{"formula": "monoclinic Sc5GeS5", "sg": "#12", "xc": "HSE", "unit cell volume [Å³]": 434.2, "number of formula units Z": 2, "volume per atom [Å³]": 19.73}
{"formula": "Heusler TiCo2Al", "sg": "Fm-3m", "xc": "rVV10", "conventional cell volume [Å³]": 200.1, "number of formula units Z": 4, "volume per atom [Å³]": 12.51}
{"formula": "monoclinic Si", "sg": "#12", "xc": "r²SCAN", "cell volume (16 atoms) [Å³]": 335.2}
{"formula": "Cu10AlSn", "sg": "P-62m", "xc": "r²SCAN", "unit cell volume [Å³]": 150.2, "number of atoms in the cell": 12}
{"formula": "tetragonal TaNbCo4Al6", "sg": "#139", "xc": "MACE-MPA-0 (machine-learned potential)", "conventional cell volume [Å³]": 316.6, "number of formula units Z": 2}
{"formula": "tetragonal Mg2Ir5GeB2", "sg": "#127", "xc": "r²SCAN", "cell volume (Z = 2) [Å³]": 258.4, "volume per atom [Å³]": 12.92}
{"formula": "trigonal YScAlN3", "sg": "#156", "xc": "PET-OMAD-S (machine-learned potential)", "cell volume (Z = 1) [Å³]": 67.25, "volume per atom [Å³]": 11.21}
{"formula": "2H-WS2", "sg": "#194", "xc": "r2SCAN+D4", "cell volume V [Å³]": 109.4, "number of atoms in the cell": 6}
{"formula": "PtGe4", "sg": "P3121", "xc": "r2SCAN+rVV10", "cell volume (Z = 3) [Å³]": 267.0}
{"formula": "orthorhombic SrS3", "sg": "#41", "xc": "HSE", "unit-cell volume [Å³]": 407.0, "number of formula units Z": 4}
{"formula": "trigonal AgCoCl2", "sg": "#164", "xc": "r2SCAN+rVV10", "cell volume [Å³]": 72.76, "number of atoms in the cell": 4, "volume per atom [Å³]": 18.19}
{"formula": "monoclinic Hf4AsN4Te", "sg": "#10", "xc": "r²SCAN", "cell volume (Z = 1) [Å³]": 157.3, "volume per atom [Å³]": 15.73}